DFT results

Within DFT (r2SCAN), CaTaB4 (P6/mmm) is found to have a shear modulus G of 197 GPa, an elastic modulus of 445 GPa, a Poisson's coefficient ν of 0.13, a ρ of 7.06 g/cm3, a hydrostatic bulk modulus of 198 GPa and a universal anisotropy index (5G_V/G<sub>R</sub> + K<sub>V</sub>/K<sub>R</sub> − 6) of 0.16.
Within r²SCAN+U, MnSn<sub>2</sub>TeO<sub>8</sub> (Cmmm, orthorhombic) is found to have a shear modulus G of 87.0 GPa, an elastic modulus of 226 GPa, a Poisson's coefficient ν of 0.30, a ρ of 6.36 g/cm3, a hydrostatic bulk modulus of 184 GPa and a universal anisotropy index (5G_V/G<sub>R</sub> + K<sub>V</sub>/K<sub>R</sub> − 6) of 1.4.
Within DFT (r2SCAN), Li3Co2As2Cl (I4/mmm) (no spin) is found to have a shear modulus G of 35.1 GPa and an elastic modulus of 86.3 GPa.
Experiment gives RuSbTe (P21/c) a density of 8.87 g/cm³ (arsenopyrite type, 298 K, X-ray density). arsenopyrite-type RuSbTe (P2<sub>1</sub>/c, monoclinic) was studied in DFT (r2SCAN), where its shear modulus G equals 80.7 GPa, its elastic modulus equals 197 GPa, its Poisson's coefficient ν equals 0.22, its ρ equals 8.70 g/cm3, its hydrostatic bulk modulus equals 117 GPa and its universal anisotropy index (5G_V/G<sub>R</sub> + K<sub>V</sub>/K<sub>R</sub> − 6) equals 0.38.
NiZr(BO<sub>3</sub>)<sub>2</sub> (R-3, rhombohedral) was studied in DFT (r2SCAN), where its shear modulus G equals 83 GPa and its elastic modulus equals 214 GPa.
Within r²SCAN+rVV10, MoP<sub>2</sub>O<sub>8</sub> (P2<sub>1</sub>2<sub>1</sub>2, orthorhombic) is found to have a shear modulus G of 29.1 GPa, an elastic modulus of 73.8 GPa, a Poisson's coefficient ν of 0.27, a ρ of 3.49 g/cm3, a hydrostatic bulk modulus of 46.8 GPa and a universal anisotropy index (5G_V/G<sub>R</sub> + K<sub>V</sub>/K<sub>R</sub> − 6) of 5.6.
Within DFT (r2SCAN), ZnCrTiS4 (Imma) is found to have a shear modulus G of 39.6 GPa, an elastic modulus of 104 GPa, a Poisson's coefficient ν of 0.31, a ρ of 3.78 g/cm3, a hydrostatic bulk modulus of 90.1 GPa and a universal anisotropy index (5G_V/G<sub>R</sub> + K<sub>V</sub>/K<sub>R</sub> − 6) of 0.23.
Within DFT (r2SCAN), B2 YbIr is found to have a shear modulus G of 47.2 GPa, an elastic modulus of 127 GPa, a Poisson's coefficient ν of 0.34, a ρ of 16 g/cm3, a hydrostatic bulk modulus of 135 GPa and a universal anisotropy index (5G_V/G<sub>R</sub> + K<sub>V</sub>/K<sub>R</sub> − 6) of 0.87.
La<sub>3</sub>NiRh<sub>2</sub>InSn<sub>2</sub> (Amm2, orthorhombic) was studied in DFT (r2SCAN), where its shear modulus G equals 35.7 GPa, its elastic modulus equals 94.8 GPa, its Poisson's coefficient ν equals 0.33, its ρ equals 8.40 g/cm3, its hydrostatic bulk modulus equals 91.4 GPa and its universal anisotropy index (5G_V/G<sub>R</sub> + K<sub>V</sub>/K<sub>R</sub> − 6) equals 0.17.
the silver iron vanadium oxide AgFe<sub>2</sub>V<sub>3</sub>O<sub>12</sub> (P-1, triclinic) was studied in r²SCAN+U, where its shear modulus G equals 32 GPa and its elastic modulus equals 85 GPa.
Y3ScO6 (Ia-3) was studied in DFT (r2SCAN), where its shear modulus G equals 69.3 GPa, its elastic modulus equals 181 GPa, its Poisson's coefficient ν equals 0.30, its ρ equals 4.79 g/cm3, its hydrostatic bulk modulus equals 153 GPa and its universal anisotropy index (5G_V/G<sub>R</sub> + K<sub>V</sub>/K<sub>R</sub> − 6) equals 0.07.
Within DFT (r2SCAN), Y<sub>3</sub>Ni<sub>2</sub>Si<sub>2</sub>I (P6<sub>3</sub>/mmc, hexagonal) is found to have a shear modulus G of 38 GPa and an elastic modulus of 97 GPa.
monoclinic CsHO₁₀P₃V (No. 15) was studied in r²SCAN+U, where its shear modulus G equals 34.8 GPa, its elastic modulus equals 86.3 GPa, its Poisson's coefficient ν equals 0.24, its ρ equals 3.23 g/cm3, its hydrostatic bulk modulus equals 48.9 GPa and its universal anisotropy index (5G_V/G<sub>R</sub> + K<sub>V</sub>/K<sub>R</sub> − 6) equals 2.1.
intermetallic LaIrAl<sub>2</sub> (Cmcm, orthorhombic) was studied in DFT (r2SCAN), where its shear modulus G equals 35.1 GPa, its elastic modulus equals 92.6 GPa, its Poisson's coefficient ν equals 0.32, its ρ equals 7.63 g/cm3, its hydrostatic bulk modulus equals 80.3 GPa and its universal anisotropy index (5G_V/G<sub>R</sub> + K<sub>V</sub>/K<sub>R</sub> − 6) equals 1.9.
intermetallic Y<sub>3</sub>Cu<sub>7</sub>Al<sub>2</sub> (R-3m, rhombohedral) was studied in DFT (r2SCAN), where its shear modulus G equals 41.2 GPa, its elastic modulus equals 109 GPa, its Poisson's coefficient ν equals 0.32, its ρ equals 6.55 g/cm3, its hydrostatic bulk modulus equals 104 GPa and its universal anisotropy index (5G_V/G<sub>R</sub> + K<sub>V</sub>/K<sub>R</sub> − 6) equals 0.20.
Within DFT (r2SCAN), intermetallic ZrPtIn (P-62m, hexagonal) is found to have a shear modulus G of 65.8 GPa, an elastic modulus of 173 GPa, a Poisson's coefficient ν of 0.31, a ρ of 11.3 g/cm3, a hydrostatic bulk modulus of 152 GPa and a universal anisotropy index (5G_V/G<sub>R</sub> + K<sub>V</sub>/K<sub>R</sub> − 6) of 0.30.